formula  functional  remark  result
HfO2(001) (Pbca) covered by LaSe(100)  r²SCAN+rVV10  this method failed a lab check: work of separation  interface separation energy 1.40 J/m^2
RbHoO2(10-14) covered by SiC(110) (F-43m), fit 2  r²SCAN+rVV10  -  interface separation energy 1.42 J/m^2; shortest film–substrate distance 1.67 Å; interface dipole barrier 3.40 eV
K(110) on LaAlO3(10−10) (rhombohedral perovskite structure)  r²SCAN+rVV10  this method failed a lab check: a work of adhesion's change between two substrates  work of interfacial separation per unit area 0.50 J/m^2; work of adhesion Wad (at most 2γ_metal) 0.26 J/m^2; contact angle 0 deg
P4/nmm TaMoN(001) on P-3m1 TiS2(0001)  r²SCAN+rVV10  this method failed a lab check: work of separation  interface separation energy 1.72 J/m^2
Be(10-10) covered by Pt(111), fit 4  r²SCAN+rVV10  -  interface separation energy 4.79 J/m^2; shortest film–substrate distance 2.13 Å; ΔΦ (film relative to the substrate) 1.31 eV
Fm-3m NaCl(100) on I-42m Cu2HgSiTe4(001)  r²SCAN+rVV10  -  interface separation energy 0.236 J/m^2; shortest film–substrate distance 2.39 Å; interface dipole barrier -0.545 eV
MgO(100) covered by Zr3Te(100)  r²SCAN+rVV10  this method failed a lab check: work of separation  interface separation energy 0.94 J/m^2
BaPdS2(110) covered by TiAl(101)  r²SCAN+rVV10  this method failed a lab check: work of separation  interface separation energy 2.54 J/m^2
Ag(111) covered by TiW(111) [bcc (111)]  r²SCAN+rVV10  -  interface separation energy 2.71 J/m^2; shortest film–substrate distance 2.68 Å; ΔΦ (film relative to the substrate) -1.23 eV
Sr3Ti2O7(001) covered by ScPdSb(100)  r²SCAN+rVV10  -  interface separation energy 0.703 J/m^2; shortest film–substrate distance 2.18 Å; interface dipole barrier 1.53 eV
Al(111) covered by Bi2Ir2O7(111)  r²SCAN+rVV10  -  interface separation energy 3.53 J/m^2; shortest film–substrate distance 1.81 Å; ΔΦ (film relative to the substrate) 1.62 eV
tetragonal HfO2(001) covered by ZnAl2Se4(001)  r²SCAN+rVV10  -  interface separation energy 0.88 J/m^2; shortest film–substrate distance 1.77 Å; interface dipole barrier 0.82 eV
tetragonal BaTiO3(110) covered by ScPtSb(110), fit 2  r²SCAN+rVV10  -  interface separation energy 1.54 J/m^2; shortest film–substrate distance 1.98 Å; interface dipole barrier 0.504 eV
GaAs(111)B covered by AgCuS(001), fit 3  r²SCAN+rVV10  -  interface separation energy 1.82 J/m^2; shortest film–substrate distance 2.45 Å; interface dipole barrier -0.249 eV
BeO2H2(011) covered by Xe(100)  r²SCAN+rVV10  -  interface separation energy 0.149 J/m^2; shortest film–substrate distance 2.90 Å; interface dipole barrier -0.132 eV
BP(110) covered by Pt5Se4(001)  r²SCAN+rVV10  this method failed a lab check: work of separation  interface separation energy 1.49 J/m^2
Al(111) on a NiGe(111) substrate  r²SCAN+rVV10  this method failed its lab check  work of interfacial separation per unit area 2.00 J/m^2; work of adhesion Wad (at most 2γ_metal) 2.00 J/m^2
Fd-3m TiW(100) [bcc (100)] on P63/mmc Ti3Al(10-10)  r²SCAN+rVV10  -  interface separation energy 3.96 J/m^2; shortest film–substrate distance 2.48 Å; ΔΦ (film relative to the substrate) 0.358 eV
Cu2ZnGeTe4(001) covered by BiOF(001)  r²SCAN+rVV10  -  interface separation energy 0.44 J/m^2; shortest film–substrate distance 1.93 Å
Rh(111) on a MoO2(−101) substrate  r²SCAN+rVV10  this method failed its lab check  work of interfacial separation per unit area 1.92 J/m^2; work of adhesion Wad (at most 2γ_metal) 1.92 J/m^2; contact angle 106 deg
Fm-3m CaF2(110) on I-42d CuGaSe2(110)  r²SCAN+rVV10  -  interface separation energy 0.678 J/m^2; shortest film–substrate distance 1.90 Å; interface dipole barrier -2.01 eV
orthorhombic BiVO4(010) covered by TiGa3(112)  r²SCAN+rVV10  this method failed a lab check: work of separation  interface separation energy 1.27 J/m^2
Im-3m Fe(110) on P31c Si3N4(10-10)  r²SCAN+rVV10  this method failed a lab check: work of separation  interface separation energy 2.98 J/m^2
P-6m2 NbN(10-10) on P-4m2 InGaAs2(001) [zincblende (100)]  r²SCAN+rVV10  this method failed a lab check: work of separation  interface separation energy 0.82 J/m^2
Fm-3m ErAs(100) on P63/mmc Er(10-10)  r²SCAN+rVV10  -  interface separation energy 1.68 J/m^2; shortest film–substrate distance 2.73 Å; ΔΦ (film relative to the substrate) 0.523 eV
AgTaF6(102) covered by PdCoO2(0001)  r²SCAN+rVV10  this method failed a lab check: work of separation  interface separation energy 1.34 J/m^2
Ru(0001) on a TiC(001) substrate  r²SCAN+rVV10  -  work of interfacial separation per unit area 3.82 J/m^2; work of adhesion Wad (at most 2γ_metal) 3.82 J/m^2; contact angle 79.7 deg; interlayer distance at the interface 1.53 Å
cubic TaN(100) covered by ThGe(100)  r²SCAN+rVV10  -  interface separation energy 2.12 J/m^2; shortest film–substrate distance 2.46 Å; ΔΦ (film relative to the substrate) 0.80 eV
Y2Ti2O7(100) covered by monoclinic BiVO4(010)  r²SCAN+rVV10  -  interface separation energy 1.29 J/m^2; shortest film–substrate distance 2.11 Å; interface dipole barrier 0.428 eV
rhombohedral MoS2(0001) covered by hexagonal GaN(0001)A  r²SCAN+rVV10  -  interface separation energy 0.630 J/m^2; shortest film–substrate distance 1.59 Å; interface dipole barrier -0.158 eV
Pd4Se(001) covered by Li(100), fit 4  r²SCAN+rVV10  -  interface separation energy 2.90 J/m^2; shortest film–substrate distance 2.40 Å; ΔΦ (film relative to the substrate) -1.71 eV
BaTiF6(10-10) covered by NdZn(100)  r²SCAN+rVV10  this method failed a lab check: work of separation  interface separation energy 1.05 J/m^2